Calculated properties

DD-RSH-CAM with spin-orbit coupling run on CdZnGe2P4 (space group I-4) finished: calculated DD-RSH-CAM minimum direct gap minus fundamental gap = 0.05 eV
LDA run on GeSiC (space group I4_1md), (100) face, 10.0 Å film finished: work function = 4.75 eV
r2SCAN+rVV10 run on PdGeS3 (space group C2/m), at 600 K finished: frequency at which the normalised accumulated lattice thermal conductivity reaches 50% = 73 cm-1, frequency at which the normalised accumulated lattice thermal conductivity reaches 90% = 143 cm-1
r2SCAN+rVV10 run on AuIrF6 (space group P-1) finished: lattice vibrational free energy at 50 K = 51 meV per atom, lattice vibrational free energy at 100 K = 47 meV per atom, lattice vibrational free energy at 200 K = 32 meV per atom, lattice vibrational free energy at 298 K = 8 meV per atom, lattice vibrational free energy at 600 K = -104 meV per atom, lattice vibrational free energy at 1000 K = -311 meV per atom
r2SCAN run on Co4In3Ge (space group Pmmm) finished: net magnetic moment μ = 0.37 μB per atom
r2SCAN run on Y4PdZn3 (space group P4/mmm) finished: worst-axis ρ_0λ = 21.1 ×10⁻¹⁶ Ω m²
r2SCAN run on α-LiSiON finished: G = 90 GPa, Young's modulus (Y) = 213 GPa
HSE06 run on MnGaO3 (space group Ibca) finished: calculated bandgap = 3.27 eV
HSE06 run on C5H11CoNO7S (space group P21) finished: calculated smallest valence-to-conduction band separation at the same k-point = 4.79 eV
r2SCAN run on LaY2Sn (space group P4/mmm) finished: worst-axis ρ_0λ = 16.6 ×10⁻¹⁶ Ω m², current spin polarization = 0.0 %
r2SCAN+SOC run on SrZn2O3 (space group Immm) finished: hole-band spin splitting = 0.00 meV, valence-band spin-splitting coefficient α = 0.00 eV Å, spin-orbit-induced spin splitting in the conduction band = 0.00 meV, CB spin-splitting coefficient α = 0.00 eV Å
r2SCAN run on TiNb5 (space group Cmmm) finished: V_zz at the Ti nucleus = 0.64 ×10²¹ V/m², EFG asymmetry parameter η at the Ti site = 0.02, magnitude of the Ti quadrupole coupling constant = 3.80 MHz, highest nuclear quadrupole resonance frequency of titanium = 0.814 MHz
r2SCAN run on NbCo4Ag (space group F-43m) (remark: doubtful) finished: wavenumber of the lowest-lying optical phonon at the Brillouin zone centre (negative if imaginary) = -117.3 cm-1
WC run on SrInN (space group P4/nmm) finished: mean atomic volume = 20.5 Å³/atom
r2SCAN+U run on Pu2Te4O11Cl2 (space group P-1) finished: E above hull = 0.0 meV per atom, crystallographic density D_x = 5.83 g/cm³
r2SCAN run on Sc2FeAuC (space group P4/mmm) finished: Sc 3d partial density of states at the Fermi level per eV per Sc atom = 0.34, Fe 3d partial density of states at the Fermi level per eV per Fe atom = 0.26, Au 5d partial density of states at the Fermi level per eV per Au atom = 0.063, C 2p partial density of states at the Fermi level per eV per C atom = 0.044
rev-vdW-DF2 run on Sn3O4 (space group P2_1/c), -1.5% uniaxial strain along [001] finished: conduction-band effective mass = 0.57 m₀
r2SCAN+rVV10 run on TlCuTe (space group P-6m2), (0001) face finished: γ_surf = 0.34 J/m2
r2SCAN+rVV10 run on Bi3InSe6 (space group R3m) finished: net magnetic moment μ = 0.00 μB per atom
r2SCAN run on TaPt12Al3 (space group P4/mmm) finished: Fermi-level density of states g(E_F) in the presence of SOC = 0.42 per eV per atom, binding energy per atom relative to free atoms (SOC included) = 5.73 eV per atom
r2SCAN+rVV10 run on LaZrSbO6 (space group P312) finished: mean atomic volume = 14.4 Å³/atom
PBEsol run on MgV2Se4 (space group C2/m), (010) surface, 6.8 Å film finished: γ_surf = 0.63 J/m2
r2SCAN run on Y2Pd5Au5 (space group C2/m) finished: OH adsorption energy using the regularized-restored SCAN (r²SCAN) functional = -0.96 eV, OOH adsorption energy using the regularized-restored SCAN (r²SCAN) functional = 2.31 eV, r2SCAN adsorption energy difference (OH minus OOH) = -3.27 eV
r2SCAN run on La6MgAl5 (space group Cmmm) finished: CIELAB lightness L* = 81, CIELAB a* (+ red, − green) = 1, CIE 1976 b* coordinate = -8, CIE 1976 a,b chroma = 8